First-principles data

At the PBEsol level, Hf3Zr3CoIn2 (P-62m) shows a unit-cell volume of 183.8 Å³ and a number of formula units Z of 1.
At the rev-vdW-DF2 level, PbZnS2 (R3m) shows a unit-cell volume (hexagonal axes, 12 atoms) of 315.0 Å³ and a volume per atom of 26.25 Å³.